Calculated properties

Within r2SCAN with spin–orbit coupling, electron carriers in ordered Mg₀.₂₅Cd₀.₇₅Te (P-43m) is found to have a maximum power factor divided by relaxation time at 900 K with a Seebeck coefficient magnitude of at least 100 μV/K of 6.9 ×10¹⁰ W/(m K² s).
Electron carriers in NASICON-type SrTi₄(PO₄)₆ was studied in r2SCAN with spin–orbit coupling (remark: The electrons are so heavy that they may hop rather than move in bands, which the calculation assumes), where its peak τ-scaled power factor σS²/τ at room temperature equals 2.8 ×10¹⁰ W/(m K² s), its peak τ-scaled power factor σS²/τ at 600 K equals 3.0 ×10¹⁰ W/(m K² s) and its peak τ-scaled power factor σS²/τ at 900 K equals 3.0 ×10¹⁰ W/(m K² s).